r²SCAN+rVV10 predicts that K₃CeCu₂Cl₉ in C2/m has a closest Cu–Cl contact distance of 2.37 Å, a closest Ce–Cl contact distance of 2.67 Å and a closest K–Cl contact distance of 3.18 Å.
DFT (r2SCAN) gives SiO<sub>2</sub> (silicon dioxide) in C2/c, no. 15 a closest Si–O contact distance of 1.60 Å.
r²SCAN+rVV10 predicts that BrITh in P3m1, no. 156 has a closest Th–Br contact distance of 3.05 Å and a closest Th–I contact distance of 3.20 Å.
DFT (r2SCAN) gives Pt2NiGe in I4/mcm a closest Pt–Ge contact distance of 2.54 Å and a closest Pt–Ni contact distance of 2.69 Å.
DFT (r2SCAN) gives Y4Rh2Pd in I-42d a closest Y–Rh contact distance of 2.74 Å and a closest Y–Pd contact distance of 2.82 Å.
DFT (r2SCAN) gives MgIr2Ga in P4/mmm a closest Ir–Ga contact distance of 2.59 Å and a closest Mg–Ir contact distance of 2.69 Å.
DFT (r2SCAN) predicts that BiF<sub>5</sub>Zn in C2/c, no. 15 has a closest Zn–F contact distance of 1.91 Å and a closest Bi–F contact distance of 2.24 Å.
r²SCAN+rVV10 gives Br<sub>7</sub>Cs<sub>3</sub>Pu in Cm, no. 8 a closest Pu–Br contact distance of 2.74 Å and a closest Cs–Br contact distance of 3.53 Å.
r²SCAN+rVV10 gives Ba6Ag2Zn in Fmmm a closest Ba–Ag contact distance of 3.45 Å and a closest Ba–Zn contact distance of 3.47 Å.
DFT (r2SCAN) gives C<sub>2</sub>NbZr in R-3m, no. 166 a closest Nb–C contact distance of 2.26 Å and a closest Zr–C contact distance of 2.33 Å.
DFT (r2SCAN) predicts that PTaV in P-62m, no. 189 has a closest V–P contact distance of 2.35 Å and a closest Ta–P contact distance of 2.59 Å.
r²SCAN+rVV10 predicts that C<sub>13</sub>H<sub>20</sub>O<sub>5</sub> in P2<sub>1</sub>, no. 4 has a closest C–H contact distance of 1.09 Å and a closest C–O contact distance of 1.22 Å.
DFT (r2SCAN) gives AsGePZn in R3m, no. 160 a closest Ge–P contact distance of 2.27 Å, a closest Zn–P contact distance of 2.32 Å and a closest Ge–As contact distance of 2.50 Å.
DFT (r2SCAN) predicts that BFH<sub>4</sub>NO<sub>4</sub>P in P2<sub>1</sub>3, no. 198 has a closest N–H contact distance of 1.02 Å, a closest B–F contact distance of 1.40 Å, a closest B–O contact distance of 1.46 Å and a closest P–O contact distance of 1.50 Å.
DFT (r2SCAN) gives Hf<sub>5</sub>Te<sub>4</sub> in I4/m, no. 87 a closest Hf–Te contact distance of 2.91 Å.
DFT (r2SCAN) predicts that AlVZn<sub>2</sub> in P4/mmm, no. 123 has a closest V–Al contact distance of 2.67 Å and a NN Zn–Zn separation of 2.67 Å.
r²SCAN+rVV10 predicts that As<sub>5</sub>ISr<sub>8</sub> in I-4, no. 82 has a closest Sr–As contact distance of 3.06 Å and a closest Sr–I contact distance of 3.34 Å.
r²SCAN+rVV10 gives Se<sub>4</sub>SiSn<sub>2</sub> in P2<sub>1</sub>/m, no. 11 a closest Si–Se contact distance of 2.27 Å and a closest Sn–Se contact distance of 2.71 Å.
DFT (r2SCAN) gives Ga2Ti2O7 in P21/c a closest Ti–O contact distance of 1.75 Å and a closest Ga–O contact distance of 1.83 Å.
DFT (r2SCAN) predicts that Nb5Ru6Pt in Immm has a closest Nb–Ru contact distance of 2.61 Å and a closest Nb–Pt contact distance of 2.81 Å.
r²SCAN+rVV10 predicts that KTl2VO4 in Pmn21 has a closest V–O contact distance of 1.70 Å, a closest Tl–O contact distance of 2.41 Å and a closest K–O contact distance of 2.61 Å.
DFT (r2SCAN) predicts that TiAuGa in F-43m has a closest Au–Ga contact distance of 2.62 Å and a closest Ti–Au contact distance of 2.62 Å.
r²SCAN+rVV10 predicts that La<sub>4</sub>SSnTe<sub>2</sub> in Imma, no. 74 has a closest La–S contact distance of 3.05 Å, a closest La–Sn contact distance of 3.14 Å and a closest La–Te contact distance of 3.22 Å.
r²SCAN+rVV10 gives Cl<sub>6</sub>Fr<sub>2</sub>RbSc in Fm-3m, no. 225 a closest Sc–Cl contact distance of 2.48 Å, a closest Rb–Cl contact distance of 3.05 Å and a closest Fr–Cl contact distance of 3.92 Å.
r²SCAN+rVV10 gives Br<sub>8</sub>PuTl<sub>3</sub> in C222, no. 21 a closest Pu–Br contact distance of 2.77 Å and a closest Tl–Br contact distance of 2.89 Å.
DFT (r2SCAN) predicts that CsAgBeF4 in P21/m has a closest Be–F contact distance of 1.55 Å, a closest Ag–F contact distance of 2.36 Å and a closest Cs–F contact distance of 2.94 Å.
r²SCAN+rVV10 gives ordered CdTe<sub>0.8</sub>S<sub>0.2</sub> in R3m, no. 160 a closest Cd–S contact distance of 2.53 Å and a closest Cd–Te contact distance of 2.80 Å.
DFT (r2SCAN) gives Cr<sub>9</sub>In<sub>7</sub>S<sub>24</sub> in Cm, no. 8 a closest Cr–S contact distance of 2.37 Å and a closest In–S contact distance of 2.45 Å.
DFT (r2SCAN) gives Al<sub>6</sub>Ba<sub>2</sub>Ga<sub>3</sub> in P-62m, no. 189 a NN Al–Al separation of 2.61 Å, a closest Ga–Al contact distance of 2.62 Å and a closest Ba–Ga contact distance of 3.39 Å.
DFT (r2SCAN) predicts that CdCoLa<sub>4</sub> in F-43m, no. 216 has a closest La–Co contact distance of 2.86 Å, a NN Cd–Cd separation of 3.09 Å and a closest La–Cd contact distance of 3.44 Å.
DFT (r2SCAN) predicts that Al<sub>8</sub>La<sub>3</sub>Y in P3m1, no. 156 has a NN Al–Al separation of 2.78 Å, a closest La–Al contact distance of 3.29 Å and a closest Y–Al contact distance of 3.29 Å.
DFT (r2SCAN) gives AlB<sub>4</sub>Cr in Immm, no. 71 a NN B–B separation of 1.71 Å, a closest Cr–B contact distance of 2.32 Å and a closest Al–B contact distance of 2.33 Å.